Simulation summary

Calculations on hole self-trapping in trigonal AgInP2Se6 (space group P-31c, trigonal) with r²SCAN+rVV10 yield a polaron self-trapping energy of 0.06 eV, a height of the level above the top of the valence band of 0.32 eV and a lattice distortion energy of 0.26 eV.
With r2SCAN, we obtain for hole self-trapping in monoclinic Sr6Sc2Al4O15 (space group C2, monoclinic) a polaron self-trapping energy of 0.85 eV, a height of the level above the top of the valence band of 2.12 eV, a lattice distortion energy of 1.27 eV and a hopping barrier of 0.17 eV.
Calculations on hole self-trapping in orthorhombic YSi3N5 (space group P212121, orthorhombic) with r2SCAN yield a polaron self-trapping energy of 0.58 eV, a height of the level above the top of the valence band of 1.54 eV, a lattice distortion energy of 0.96 eV and a hopping barrier of 0.15 eV.
Calculations on a self-trapped electron polaron in orthorhombic C6H7BrO3 (space group P212121, orthorhombic) with r²SCAN+rVV10 yield a polaron self-trapping energy of 1.03 eV, a depth of the level below the bottom of the conduction band of 2.83 eV, a lattice distortion energy of 1.80 eV and a hopping barrier of 0.85 eV.
With r2SCAN, we obtain for hole self-trapping in orthorhombic RuGa2 (space group Fddd, orthorhombic) (remark: no self-trapped carrier was found) a polaron self-trapping energy of 0.00 eV.
Calculations on a self-trapped electron polaron in monoclinic Tc3Se4I (space group P21/c, monoclinic) with r²SCAN+rVV10 (remark: no self-trapped carrier was found) yield a polaron self-trapping energy of 0.00 eV.
With r²SCAN+rVV10, we obtain for a self-trapped electron polaron in CdI2-type nickel dioxide (remark: no self-trapped carrier was found) a polaron self-trapping energy of 0.00 eV.
Calculations on hole self-trapping in trigonal CaMg2As2 (space group P-3m1, trigonal) with r2SCAN (remark: no self-trapped carrier was found) yield a polaron self-trapping energy of 0.00 eV.
Calculations on a self-trapped electron polaron in wurtz-stannite Li2CdSiS4 with r2SCAN (remark: no self-trapped carrier was found) yield a polaron self-trapping energy of 0.00 eV.
Calculations on a self-trapped electron polaron in trigonal ordered Mg0.2Zn0.8S (space group P3m1, trigonal) with r2SCAN (remark: no self-trapped carrier was found) yield a polaron self-trapping energy of 0.00 eV.
With r2SCAN, we obtain for hole self-trapping in tetragonal AgCu2PS4 (space group I-42m, tetragonal) (remark: no self-trapped carrier was found) a polaron self-trapping energy of 0.00 eV.
Calculations on hole self-trapping in monoclinic silver sulphite (Ag2SO3) (space group P21/c, monoclinic) with r2SCAN yield a polaron self-trapping energy of 0.26 eV, a height of the level above the top of the valence band of 0.96 eV, a lattice distortion energy of 0.70 eV and a hopping barrier of 0.20 eV.